Computed values

tetragonal O₄OsRbSr in P4/nmm; DFT-r2SCAN; magnetic moment per formula unit 0.00 μB